DFT results

We ran DFT-r2SCAN on Mn₃FeAl₄ (space group P4/mmm) and found that its Fe–Al nearest-neighbor distance is 2.62 Å and its Mn–Al nearest-neighbor distance is 2.65 Å.
When SrAgIO₆ (space group P312) is calculated with DFT-r2SCAN, the I–O nearest-neighbor distance is 1.88 Å, the Ag–O nearest-neighbor distance is 2.17 Å and the Sr–O nearest-neighbor distance is 2.53 Å.
We ran r2SCAN+rVV10 on ZnGaAlTe₄ (space group I-4) and found that its Al–Te nearest-neighbor distance is 2.63 Å, its Ga–Te nearest-neighbor distance is 2.63 Å and its Zn–Te nearest-neighbor distance is 2.65 Å.
We ran DFT-r2SCAN on LaMnGe3 (space group Cmmm) and found that its Mn–Ge nearest-neighbor distance is 2.43 Å and its La–Ge nearest-neighbor distance is 3.27 Å.
We ran r2SCAN+rVV10 on (H3O)SO3Cl (space group Pnma) and found that its H–O nearest-neighbor distance is 1.00 Å, its S–O nearest-neighbor distance is 1.44 Å and its S–Cl nearest-neighbor distance is 2.07 Å.
When Tl₂Ba₃I₈ (space group C2/m) is calculated with r2SCAN+rVV10, the Tl–I nearest-neighbor distance is 3.32 Å and the Ba–I nearest-neighbor distance is 3.40 Å.
We ran DFT-r2SCAN on Ca₃Zn₉Ge₂ (space group Immm) and found that its nearest-neighbour spacing d(Zn–Zn) is 2.55 Å, its Zn–Ge nearest-neighbor distance is 2.57 Å and its Ca–Zn nearest-neighbor distance is 3.07 Å.
When orthorhombic magnesium germanium nitride (space group Pna2₁) is calculated with DFT-r2SCAN, the Ge–N nearest-neighbor distance is 1.85 Å and the Mg–N nearest-neighbor distance is 2.07 Å.
We ran DFT-r2SCAN on SrAg3O4 (space group Pm-3n) and found that its Ag–O nearest-neighbor distance is 2.14 Å and its Sr–O nearest-neighbor distance is 2.62 Å.
We ran r2SCAN+rVV10 on Ta₂OCl₈ (space group C2/m) and found that its Ta–O nearest-neighbor distance is 1.90 Å and its Ta–Cl nearest-neighbor distance is 2.26 Å.
When ordered VSe₁.₅S₀.₅ (space group P-6m2) is calculated with r2SCAN+rVV10, the V–S nearest-neighbor distance is 2.39 Å and the V–Se nearest-neighbor distance is 2.48 Å.
When Pd5CuBi2 (space group Pmma) is calculated with DFT-r2SCAN, the Pd–Bi nearest-neighbor distance is 2.83 Å, the Pd–Cu nearest-neighbor distance is 2.84 Å and the nearest-neighbour spacing d(Pd–Pd) is 2.86 Å.
When PbMoO3(SeO3) (space group P-1) is calculated with DFT-r2SCAN, the Mo–O nearest-neighbor distance is 1.71 Å, the Se–O nearest-neighbor distance is 1.71 Å and the Pb–O nearest-neighbor distance is 2.43 Å.
When RbKCl₂F₂ (space group I4mm) is calculated with DFT-r2SCAN, the nearest-neighbour spacing d(Cl–Cl) is 2.09 Å, the Cl–F nearest-neighbor distance is 2.31 Å, the K–F nearest-neighbor distance is 2.58 Å and the Rb–F nearest-neighbor distance is 2.77 Å.
We ran DFT-r2SCAN on Ni₄Zn₃Al (space group P4/mmm) and found that its Ni–Al nearest-neighbor distance is 2.46 Å and its Ni–Zn nearest-neighbor distance is 2.48 Å.
We ran r2SCAN+rVV10 on C₂₅H₂₅BrO₅ (space group P1) and found that its C–H nearest-neighbor distance is 1.08 Å, its C–O nearest-neighbor distance is 1.21 Å, its nearest-neighbour spacing d(C–C) is 1.33 Å and its C–Br nearest-neighbor distance is 1.90 Å.